## Ba₂Cd₂O₂SeS (space group P3m1)
r2SCAN+rVV10 results
EFG tensor eigenvalue Vzz for Se: -8.17 ×10²¹ V/m²
EFG asymmetry parameter η at the Se site: 0.00
EFG tensor eigenvalue Vzz for S: -6.35 ×10²¹ V/m²
EFG asymmetry parameter η at the S site: 0.00
modulus of the sulfur nuclear quadrupole coupling e²Qq/h: 10.6 MHz
highest S NQR frequency: 5.32 MHz

## Ti8Ir3Cu5 (space group P4mm), on the lattice of Ti8Co3Cu5
DFT (PBEsol) results
average DOS within approximately ±0.4 eV of the Fermi level: 0.802 states/eV per atom